DFT-r2SCAN run on rhombohedral CaSnF6 (R-3) finished: E_above_hull = 0.0 meV per atom, cohesive energy = 4.65 eV/atom, theoretical density = 3.31 g cm⁻³, formation enthalpy with spin-orbit coupling = -3.317 eV/atom
DFT-r2SCAN run on monoclinic Ce2Os2Si2C (C2/m) finished: volume magnetization μ0M = 0.19 T, Fermi-level spin polarization = 47 %
DFT-r2SCAN run on rhombohedral Sn5S2Se2Te (R3m), -2.4% (10-10) biaxial strain (remark: doubtful: the cell's symmetry or starting geometry may have kept it from a lower structure) finished: volume = 26.7 Å³/atom
DFT-r2SCAN run on orthorhombic MgNb3N4 (Cmmm) finished: current spin polarization (I_maj − I_min)/(I_maj + I_min) = 0.00 %, minimum plasma frequency over all directions = 4.59 eV, maximum directional plasma frequency ωp,max = 6.86 eV, electron mean free path–resistivity product λρ_0 = 11.1 10⁻¹⁶ Ω m², best-axis ρλ product = 7.5 10⁻¹⁶ Ω m², resistivity–mean free path product along the least favorable axis = 15.3 10⁻¹⁶ Ω m²
PBEsol+DMFT run on orthorhombic Sc6CrIr5 (Immm), pressurized to 6 GPa finished: maximum dynamically screened moment of a d shell in the paramagnetic state = 3.620 μB, max. instantaneous d moment = 3.814 μB
DFT-r2SCAN run on cubic Ba2PdCuZn6 (Fm-3m) finished: Ba 5p orbital occupancy per atom = 6.0, DOS-weighted average of E − EF over occupied Ba 5p states = -14.17 eV, Pd 4d orbital occupancy per atom = 9.6, DOS-weighted average of E − EF over occupied Pd 4d states = -3.64 eV, Cu 3d orbital occupancy per atom = 9.8, DOS-weighted average of E − EF over occupied Cu 3d states = -3.78 eV
r2SCAN+rVV10 run on Ta2Te3 (C2/m), at 300 K finished: 100 × F_cubic/F_harmonic at classical thermal displacements = 16, Γ_4ph as a percentage of Γ_total for heat-carrying phonons = 3, wave-like tunneling share of κL in percent = 1
r2SCAN+U run on Li6Ni2O7 (P-1) finished: E_above_hull = 60 meV per atom, theoretical density = 3.59 g cm⁻³